A carbon dopant on an arsenic site (C_{As}) in ZrCuSiAs-type AsLaOZn (in the growth environment that most promotes this defect) was studied in r2SCAN with HSE06 band edges (remark: further charges may be stable), where its formation energy with Fermi level in mid gap equals 2.50 eV. Within hybrid DFT (HSE06), CdGaInSe2Te2 (C2, #5) is found to have a mean electron effective mass of 0.16 electron masses. Within DFT (r2SCAN), Al3GaZn (P2_1/m, #11) is found to have a theoretical band gap of 0.0 eV. CaCd2O3 (Imm2, #44) was studied in r2SCAN+rVV10, where its density equals 5.25 g/cm³, its energy above competing phases equals 175 meV/atom and its cohesive energy equals 4.05 eV/atom. Within evGW0@r2SCAN, AlAs3Ga2InSb (Cm, #8) (+1% equibiaxial strain in (100)) is found to have a theoretical band gap of 0.9 eV. Within DFT (PBEsol), In2Lu6O (Fm-3m, #225) is found to have a volume of 22 Å³ per atom. Within DFT (r2SCAN), CaCu2GaSi (Imm2) is found to have a states at the Fermi level of 0.35 per eV per atom. Within DFT (r2SCAN), HNdO (P4/nmm, #129) (absolute temperature 300 K) is found to have a median free path (heat carriers) of 130 nm, a median speed (heat carriers) of 2.9 km/s and a median lifetime (heat carriers) of 34 ps. Within SevenNet-l3i5 (machine-learned potential), Bi4In7PSb2 (R3m, #160) is found to have a formation energy of 0.0 eV per atom. Within DFT (r2SCAN), a neutral O vacancy in scheelite-type CaMoO4 (I41/a) (O-rich) is found to have a formation energy of 5.4 eV. Within hybrid DFT (HSE06), CaCoGe2Ir (I-4m2, #119) is found to have a theoretical band gap of 0.0 eV. Within DFT (r2SCAN), AlB2-type B2Cr (P6/mmm, #191) is found to have a rms displacement along one axis at 298 K (Cr) of 0.055 Å and a rms displacement along one axis at 298 K (B) of 0.059 Å.